Computed values

formula & symmetry & theory & result \\
\hline
MnAu$_4$Ga & P$\bar{1}$, no. 2 & r²SCAN & mean Mn Bader volume 11.1 Å^3; mean Au Bader volume 19.5 Å^3; mean Ga Bader volume 12.7 Å^3 \\
PdAlPaO6 & P312 & r²SCAN & mean Pd Bader volume 10.6 Å^3; mean Al Bader volume 3.2 Å^3; mean Pa Bader volume 15.7 Å^3; mean O Bader volume 12.3 Å^3 \\
CsGdCdS$_3$ & Cmcm, no. 63 & r2SCAN+rVV10 & mean Cs Bader volume 37.4 Å^3; mean Gd Bader volume 16.7 Å^3; mean Cd Bader volume 18.7 Å^3; mean S Bader volume 32.8 Å^3 \\
LiBaBO3 & P21/c & r²SCAN & mean Li Bader volume 2.9 Å^3; mean Ba Bader volume 23.4 Å^3; mean B Bader volume 1.6 Å^3; mean O Bader volume 15.9 Å^3 \\
SrSnBr4 & P2/m & r2SCAN+rVV10 & mean Sr Bader volume 19.5 Å^3; mean Sn Bader volume 24.0 Å^3; mean Br Bader volume 41.3 Å^3 \\
La$_4$As$_3$ & I$\bar{4}$3d, no. 220 & r2SCAN+rVV10 & mean La Bader volume 24.1 Å^3; mean As Bader volume 32.4 Å^3 \\
K$_2$Ag$_2$HfS$_4$ & C222, no. 21 & r2SCAN+rVV10 & mean K Bader volume 22.5 Å^3; mean Ag Bader volume 22.2 Å^3; mean Hf Bader volume 13.6 Å^3; mean S Bader volume 32.1 Å^3 \\
CsBiHgTe3 & Cmcm & r2SCAN+rVV10 & mean Cs Bader volume 38.8 Å^3; mean Bi Bader volume 25.9 Å^3; mean Hg Bader volume 26.8 Å^3; mean Te Bader volume 44.0 Å^3 \\
Ni5P & C2/m & r²SCAN & mean Ni Bader volume 10.2 Å^3; mean P Bader volume 11.8 Å^3 \\
Nb$_2$AuSn & P4/mmm, no. 123 & r²SCAN & mean Nb Bader volume 15.9 Å^3; mean Au Bader volume 22.1 Å^3; mean Sn Bader volume 19.5 Å^3 \\
Mg$_2$CrSbO$_6$ & P2$_1$/m, no. 11 & r2SCAN+U & mean Mg Bader volume 4.9 Å^3; mean Cr Bader volume 7.7 Å^3; mean Sb Bader volume 8.7 Å^3; mean O Bader volume 12.6 Å^3 \\
NbCoPt$_6$ & C2/m, no. 12 & r²SCAN & mean Nb Bader volume 11.4 Å^3; mean Co Bader volume 10.2 Å^3; mean Pt Bader volume 16.6 Å^3 \\
Hf$_2$InP & R3m, no. 160 & r²SCAN & mean Hf Bader volume 16.2 Å^3; mean In Bader volume 28.7 Å^3; mean P Bader volume 21.3 Å^3 \\
Ta$_3$Ga & Cmcm, no. 63 & r²SCAN & mean Ta Bader volume 17.2 Å^3; mean Ga Bader volume 16.8 Å^3 \\
RbMnCl3·2H2O & P-1 & r2SCAN+U & mean Rb Bader volume 27.6 Å^3; mean Mn Bader volume 10.9 Å^3; mean O Bader volume 18.3 Å^3; mean H Bader volume 2.2 Å^3; mean Cl Bader volume 31.7 Å^3 \\
Fe$_2$Ni$_3$ & C2/m, no. 12 & r²SCAN & mean Fe Bader volume 10.6 Å^3; mean Ni Bader volume 11.4 Å^3 \\
ordered Hg$_{0.5}$Cd$_{0.5}$Te & Pnma, no. 62 & r2SCAN+rVV10 & mean Hg Bader volume 31.4 Å^3; mean Cd Bader volume 25.7 Å^3; mean Te Bader volume 44.2 Å^3 \\
InAsSe3 & C2/m & r2SCAN+rVV10 & mean In Bader volume 18.3 Å^3; mean As Bader volume 25.3 Å^3; mean Se Bader volume 33.9 Å^3 \\
ScZnAl2 & P4/mmm & r²SCAN & mean Sc Bader volume 11.4 Å^3; mean Zn Bader volume 19.2 Å^3; mean Al Bader volume 18.2 Å^3 \\
C$_7$H$_{10}$CuN$_2$O$_6$ & P$\bar{1}$, no. 2 & r2SCAN+rVV10 & mean N Bader volume 12.1 Å^3; mean H Bader volume 3.8 Å^3; mean Cu Bader volume 10.3 Å^3; mean C Bader volume 7.4 Å^3; mean O Bader volume 16.5 Å^3 \\
Hf$_2$AlC & R$\bar{3}$m, no. 166 & r²SCAN & mean Hf Bader volume 14.1 Å^3; mean Al Bader volume 24.3 Å^3; mean C Bader volume 13.6 Å^3 \\
Lu$_2$OsB$_6$ & Pbam, no. 55 & r²SCAN & mean Lu Bader volume 11.9 Å^3; mean Os Bader volume 15.7 Å^3; mean B Bader volume 8.7 Å^3 \\
Sc$_4$ZrIn$_5$ & P4/mmm, no. 123 & r²SCAN & mean Sc Bader volume 13.8 Å^3; mean Zr Bader volume 18.7 Å^3; mean In Bader volume 29.5 Å^3 \\
B2 ScRh & Pm$\bar{3}$m, no. 221 & r²SCAN & mean Sc Bader volume 10.1 Å^3; mean Rh Bader volume 23.0 Å^3 \\